First-principles data

Ti3Pt4Bi4 [I-42m] was studied in r²SCAN, where its computed electronic band gap equals 0.48 eV.